Simulation summary

r²SCAN+U predicts that CrWO4 (space group Cmmm) (at 600 K) has a median speed (heat carriers along the worst direction) of 2.6 km/s and a median lifetime (heat carriers along the worst direction) of 10 ps.
r²SCAN gives Nb3S4 (space group P63/m) (at 300 K) a median speed (heat carriers along the worst direction) of 2.1 km/s and a median lifetime (heat carriers along the worst direction) of 20 ps.
r²SCAN predicts that fluorapatite (Ca5P3O12F) (at 300 K) has a median speed (heat carriers) of 3.5 km/s.
r²SCAN gives SrSb2O6 (space group P63/mcm) (at 600 K) a median speed (heat carriers along the best direction) of 2.3 km/s and a median lifetime (heat carriers along the best direction) of 6.8 ps.
r²SCAN gives Tb2SrS4 (space group Pnma) (at 600 K) a median speed (heat carriers along the best direction) of 1.6 km/s and a median lifetime (heat carriers along the best direction) of 3.6 ps.
r²SCAN predicts that YAu2S4O16 (space group C2/m) (at 300 K) has a median speed (heat carriers along the worst direction) of 1.5 km/s and a median lifetime (heat carriers along the worst direction) of 7.0 ps.
r²SCAN+rVV10 predicts that Al2BaTe2Se2 (space group Cccm) (at 600 K) has a median speed (heat carriers along the worst direction) of 1.3 km/s and a median lifetime (heat carriers along the worst direction) of 6.0 ps.
r²SCAN+rVV10 predicts that Mg2Te3 (space group C2/c) (at 300 K) has a median speed (heat carriers along the worst direction) of 0.94 km/s and a median lifetime (heat carriers along the worst direction) of 5.9 ps.
r²SCAN gives GdBi2O4I (space group P4/mmm) (at 300 K) a median speed (heat carriers along the best direction) of 1.7 km/s and a median lifetime (heat carriers along the best direction) of 12 ps.
r²SCAN gives CaSO4 (space group P6422) (at 600 K) a median speed (heat carriers) of 3.4 km/s.
r²SCAN gives Nb2CaO4 (space group Pbcm) (at 600 K) a median speed (heat carriers along the worst direction) of 3.1 km/s and a median lifetime (heat carriers along the worst direction) of 8.7 ps.
r²SCAN+rVV10 predicts that CrZr3S8 (space group R-3m) (at 600 K) has a median speed (heat carriers along the worst direction) of 2.1 km/s and a median lifetime (heat carriers along the worst direction) of 11 ps.